DFT results

Compound  Space group  Theory  Remark  Total magnetic moment [μB/formula unit]
zinc beryllium selenide (ZnBe$_{3}$Se$_{4}$)  P$\bar{4}$3m  HSE  -  0.00
Sc$_{3}$CoNi intermetallic  Pmmn  r²SCAN  -  0.00
Ba$_{2}$Pd intermetallic  I4/mmm  r²SCAN  -  0.00
Mo$_{4}$SbAs$_{3}$  Pm  r²SCAN  -  0.00
wurtzite aluminum nitride  P6$_{3}$mc  HSE06+D3  -  0.00
cesium manganese zirconium sulfide (Cs$_{2}$MnZrS$_{4}$)  Fddd  r2SCAN+rVV10  -  0.00
zirconium cobalt nickel phosphide (ZrCoNi$_{2}$P)  Pmmn  r2SCAN+rVV10  the magnetic order is undecided  2.0
manganese molybdenum nitride (MnMoN$_{2}$)  P$\bar{6}$m2  GGA-PBE  not the ground state  2.93
Fe$_{7}$Al intermetallic  Im$\bar{3}$m  r²SCAN  -  17.89
vanadium tungsten silicide (V$_{5}$WSi$_{2}$)  Pmn2$_{1}$  r²SCAN  -  0.00
lanthanum platinum silicide (La$_{27}$Pt$_{17}$Si)  P1  r²SCAN  -  0.67
KCu$_{9}$ intermetallic  P$\bar{3}$  r2SCAN+rVV10  -  0.00
potassium gadolinium iridium oxide (K$_{3}$Gd$_{2}$Ir$_{2}$O$_{8}$)  P2  r²SCAN  -  13.00
barium gadolinium bismuth oxide (Ba$_{2}$GdBiO$_{6}$)  R$\bar{3}$  GGA-PBE  -  0.00
vanadium monoselenide  P6$_{3}$/mmc  WC  not the ground state  2.57
bismuth aluminum iron oxide (Bi$_{2}$AlFeO$_{6}$)  Amm2  RPBE  another spin order may be lower  5.0